Calculations on RhPS in R3 with r2SCAN+rVV10 yield a cell volume V (hexagonal axes) of 541.4 Å³, a number of atoms in the cell of 36 and a volume per atom of 15.04 Å³.